Calculations on BeAl₂O₄ (100) on a TiO₂ (101) [P4₂/mnm] substrate with r²SCAN+rVV10 with HSE06 band edges yield a VBM of BeAl₂O₄ relative to TiO₂ of -0.713 eV and a CBM of BeAl₂O₄ relative to TiO₂ of 4.32 eV.
Calculations on Zr₃GeO₈ (001) on a cubic BN (100) substrate with r²SCAN+rVV10 with HSE06 band edges yield a VBM of Zr₃GeO₈ relative to BN of -2.14 eV and a CBM of Zr₃GeO₈ relative to BN of -2.22 eV.
Calculations on AgYTe₂ (001) on a Lu₂O₃ (100) substrate with r²SCAN+rVV10 with HSE06 band edges yield a VBM of AgYTe₂ relative to Lu₂O₃ of 3.26 eV and a CBM of AgYTe₂ relative to Lu₂O₃ of -1.02 eV.
Calculations on ScTaO₄ (110) on a PbSe (110) substrate with r²SCAN+rVV10 with HSE06 band edges yield a VBM of ScTaO₄ relative to PbSe of -3.55 eV.
Calculations on R-3 ZnPdF6(0001) on P63/mmc MoSe2(0001) with r²SCAN+rVV10 with HSE06 band edges yield a VBM of ZnPdF₆ relative to MoSe₂ of -3.28 eV and a CBM of ZnPdF₆ relative to MoSe₂ of -0.782 eV.
Calculations on ZrCl₂ (0001) on a CuInSe₂ (101) substrate with r²SCAN+rVV10 with HSE06 band edges yield a VBM of ZrCl₂ relative to CuInSe₂ of 1.15 eV and a CBM of ZrCl₂ relative to CuInSe₂ of 1.78 eV.
Calculations on P-43m Cu3NbSe4(100) on R-3m NaInSe2(10-14) with r²SCAN+rVV10 with HSE06 band edges yield a VBM of Cu₃NbSe₄ relative to NaInSe₂ of 0.04 eV and a CBM of Cu₃NbSe₄ relative to NaInSe₂ of 0.41 eV.
Calculations on MgGeP₂ (001) on a tetragonal HfO₂ (001) substrate with r²SCAN+rVV10 with HSE06 band edges yield a VBM of MgGeP₂ relative to HfO₂ of 3.29 eV and a CBM of MgGeP₂ relative to HfO₂ of -0.93 eV.
Calculations on P4/nmm LaSF(001) on P42/nmc HgI2(001) with r²SCAN+rVV10 with HSE06 band edges yield a VBM of LaSF relative to HgI₂ of -0.465 eV and a CBM of LaSF relative to HgI₂ of 0.119 eV.
With r²SCAN+rVV10 with HSE06 band edges, we obtain for CdSiAs₂ (101) on a Rh₂S₃ (100) substrate a VBM of CdSiAs₂ relative to Rh₂S₃ of 0.27 eV and a CBM of CdSiAs₂ relative to Rh₂S₃ of 0.58 eV.
Calculations on TeO₂ (101) on a SrHCl (001) substrate with r²SCAN+rVV10 with HSE06 band edges yield a VBM of TeO₂ relative to SrHCl of -0.479 eV and a CBM of TeO₂ relative to SrHCl of -1.39 eV.
Calculations on Pbam Pb3O4(100) on Ia-3 Sc2O3(100) with r²SCAN+rVV10 with HSE06 band edges yield a VBM of Pb₃O₄ relative to Sc₂O₃ of 0.76 eV and a CBM of Pb₃O₄ relative to Sc₂O₃ of -3.18 eV.
Calculations on cubic ZnS (110) on a cubic BN (110) substrate with r²SCAN+rVV10 with HSE06 band edges yield a VBM of ZnS relative to BN of 0.862 eV and a CBM of ZnS relative to BN of -1.53 eV.
With r²SCAN+rVV10 with HSE06 band edges, we obtain for I-42m Cu2HgSiTe4(110) on Ama2 Sr2GeSe4(100) a VBM of Cu₂HgSiTe₄ relative to Sr₂GeSe₄ of 0.777 eV and a CBM of Cu₂HgSiTe₄ relative to Sr₂GeSe₄ of -1.16 eV.
Calculations on YNiSb (100) on a TaON (111̄) substrate with r²SCAN+rVV10 with HSE06 band edges yield a VBM of YNiSb relative to TaON of 2.70 eV and a CBM of YNiSb relative to TaON of 0.0266 eV.
With r²SCAN+rVV10 with HSE06 band edges, we obtain for Ge (110) on a GaAs (110) substrate a VBM of Ge relative to GaAs of 0.589 eV and a CBM of Ge relative to GaAs of -0.0463 eV. In experiments on the interface of GaAs with Ge, the conduction band offset is 0.15 eV (in size, 298 K, non-degenerate p-type Ge on non-degenerate GaAs, approximate, derived from built-in voltages). In experiments on the interface of Ge with GaAs, the valence band offset is 0.49 eV (in size, average over several faces, amorphous and crystalline Ge, photoemission).
With r²SCAN+rVV10 with HSE06 band edges, we obtain for Ca₂Si (100) on a cubic GeTe (100) substrate a VBM of Ca₂Si relative to GeTe of -0.10 eV and a CBM of Ca₂Si relative to GeTe of 0.30 eV.
With r²SCAN+rVV10 with HSE06 band edges, we obtain for AlGaAs₂ (112) [zincblende (110)] on a HgCdTe₂ (100) [zincblende (110)] substrate a VBM of AlGaAs₂ relative to HgCdTe₂ of -0.05 eV and a CBM of AlGaAs₂ relative to HgCdTe₂ of 1.27 eV.
With r²SCAN+rVV10 with HSE06 band edges, we obtain for CrCl₃ (0001) on a MgO (100) substrate a VBM of CrCl₃ relative to MgO of -2.02 eV and a CBM of CrCl₃ relative to MgO of -4.80 eV.
With r²SCAN+rVV10, we obtain for GaAs (110) on a CuGaSe₂ (110) substrate a VBM of GaAs relative to CuGaSe₂ of -0.06 eV.
Calculations on Pnma BaCu2Se2(100) on P4mm BaTiO3(110) with r²SCAN+rVV10 with HSE06 band edges yield a VBM of BaCu₂Se₂ relative to BaTiO₃ of 3.09 eV and a CBM of BaCu₂Se₂ relative to BaTiO₃ of 1.50 eV.
Calculations on Pnma Sb2Se3(100) on F-43m AlP(100) with r²SCAN+rVV10 with HSE06 band edges yield a VBM of Sb₂Se₃ relative to AlP of 0.36 eV and a CBM of Sb₂Se₃ relative to AlP of -0.56 eV.
With r²SCAN+rVV10 with HSE06 band edges, we obtain for SrBi₂Ta₂O₉ (100) on an AgAuF₄ (100) substrate a VBM of SrBi₂Ta₂O₉ relative to AgAuF₄ of -0.41 eV and a CBM of SrBi₂Ta₂O₉ relative to AgAuF₄ of 1.03 eV.
With r²SCAN+rVV10 with HSE06 band edges, we obtain for RbDyS₂ (101̄4) on a trigonal SiO₂ (101̄0) substrate (remark: 4f levels left out) a VBM of RbDyS₂ relative to SiO₂ of 4.53 eV and a CBM of RbDyS₂ relative to SiO₂ of -0.199 eV.
Calculations on MgAl₂Se₄ (0001) on a CeO₂ (111) substrate with r²SCAN+rVV10 with HSE06 band edges yield a VBM of MgAl₂Se₄ relative to CeO₂ of 1.44 eV and a CBM of MgAl₂Se₄ relative to CeO₂ of -0.0771 eV.
With r²SCAN+rVV10 with HSE06 band edges, we obtain for YAlO₃ (100) on a Lu₂Sn₂O₇ (110) substrate a VBM of YAlO₃ relative to Lu₂Sn₂O₇ of -0.238 eV and a CBM of YAlO₃ relative to Lu₂Sn₂O₇ of 2.67 eV.
Calculations on trigonal La₂O₃ (011̄1) on a GeSe (100) substrate with r²SCAN+rVV10 with HSE06 band edges yield a VBM of La₂O₃ relative to GeSe of -2.50 eV and a CBM of La₂O₃ relative to GeSe of 1.45 eV.
Calculations on ZnSe (110) on a ZnSnP₂ (110) substrate with r²SCAN+rVV10 with HSE06 band edges yield a VBM of ZnSe relative to ZnSnP₂ of -0.534 eV and a CBM of ZnSe relative to ZnSnP₂ of 0.0901 eV.
Calculations on P42/mnm MgF2(100) on Fm-3m BaSe(100) with r²SCAN+rVV10 with HSE06 band edges yield a VBM of MgF₂ relative to BaSe of -5.17 eV and a CBM of MgF₂ relative to BaSe of 1.79 eV.
Calculations on Cu₂S (102) on a rhombohedral InSe (0001) substrate with r²SCAN+rVV10 with HSE06 band edges yield a VBM of Cu₂S relative to InSe of 0.77 eV and a CBM of Cu₂S relative to InSe of 0.96 eV.
Calculations on CuRhO₂ (101̄1) on a monoclinic Ga₂O₃ (100) substrate, fit 2 with r²SCAN+rVV10 with HSE06 band edges yield a VBM of CuRhO₂ relative to Ga₂O₃ of 1.64 eV and a CBM of CuRhO₂ relative to Ga₂O₃ of -0.233 eV.
With r²SCAN+rVV10 with HSE06 band edges, we obtain for AlGaN₂ (110) [wurtzite (10-10)] on a SrIn₂O₄ (001) substrate, fit 3 a VBM of AlGaN₂ relative to SrIn₂O₄ of 1.01 eV and a CBM of AlGaN₂ relative to SrIn₂O₄ of 1.91 eV.